Formula & Symmetry & Theory & F$_{vib}$ including zero-point energy at 50 K [meV/atom] & F$_{vib}$ including zero-point energy at 100 K [meV/atom] & F$_{vib}$ including zero-point energy at 200 K [meV/atom] & F$_{vib}$ including zero-point energy at 298 K [meV/atom] & F$_{vib}$ including zero-point energy at 600 K [meV/atom] & F$_{vib}$ including zero-point energy at 1000 K [meV/atom] \\
\hline
Ca$_{2}$AgCuF$_{8}$ & P$\bar{1}$ & DFT-r2SCAN & 47 & 44 & 32 & 10 & -98 & -298 \\